Compound, Symmetry, Functional, R2SCAN gap with the coupling [eV]
RbAg2PSe2S2, C2, r2SCAN + spin-orbit coupling, 1.27
Rb2TiI4F2, C2/m, r2SCAN + spin-orbit coupling, 0.96
(N2H6)(HPO3F)2, C2/c, r2SCAN + spin-orbit coupling, 6.51
Ba2Sc2O5, Ima2, r2SCAN + spin-orbit coupling, 3.22
RbLiCdSe2, I-4m2, r2SCAN + spin-orbit coupling, 2.01
Ba2LaNbO6, Pn-3, r2SCAN + spin-orbit coupling, 3.60
K2HgCdF6, P21/c, r2SCAN + spin-orbit coupling, 2.53
BiI2Cl, C2/m, r2SCAN + spin-orbit coupling, 1.53
C7H10ClN3O3S, P-1, r2SCAN + spin-orbit coupling, 3.98
RbLiRe2O8, C2/m, r2SCAN + spin-orbit coupling, 4.62
Cu2CdI2Br2, P2, r2SCAN + spin-orbit coupling, 1.28
C3H5BrCuN3S, P21/c, r2SCAN + spin-orbit coupling, 2.43
CdRhIO6, P-31c, r2SCAN + spin-orbit coupling, 1.16